Computed values

r2SCAN+rVV10 gives amorphous Si$_{0.56}$Ca$_{0.44}$O$_{1.17}$N$_{0.26}$ (remark: a learned potential made the glass) a vibrational contribution to the entropy at 300 K of 1.96 k_B per atom and a vibrational zero-point energy of 88.3 meV atom⁻¹.

r2SCAN meta-GGA predicts that Ga$_{8}$Ni$_{3}$Sr$_{3}$ (Immm, #71) has an energy above hull (E$_{hull}$) of 120 meV atom⁻¹, a cohesive energy (E$_{coh}$) of 3.42 eV atom⁻¹, a Fermi-level density of states of 0.28 per eV per atom, an unrenormalized Sommerfeld coefficient γ$_{0}$ of 9.2 mJ/(mol K²) and a ρ$_{calc}$ of 6.12 g cm⁻³.